Compound  Space group  System  Theory  Remark  Result
In5As4Sb  I-4m2  uniaxial [001] strain of +2.4%, laterally clamped  r2SCAN  -  ΔE vs. the undeformed cell 4.093 meV/atom; uniaxial stress (+ tensile, − compressive) 1.813 GPa
NaSrInF6 (sodium strontium indium fluoride)  P312  5 GPa  r2SCAN  -  lowest ω_opt(Γ) (< 0 if imaginary) -39.35 cm^-1; average ε_∞ 2.071; n_avg (long-wavelength limit, mean over directions) 1.439; optical anisotropy Δn (n_e − n_o) -0.013
Mg2HgCdSe4 (magnesium mercury cadmium selenide)  I-42m  -  r2SCAN  signs depend on the cell's orientation  SHG coefficient d14 -22.6 pm/V
V2WGe6 (vanadium tungsten germanide)  C222  -  r2SCAN  -  stiffness coefficient c11 285 GPa; stiffness coefficient c12 60.9 GPa; stiffness coefficient c13 75.1 GPa; stiffness coefficient c22 298 GPa; stiffness coefficient c23 73.1 GPa; stiffness coefficient c33 362 GPa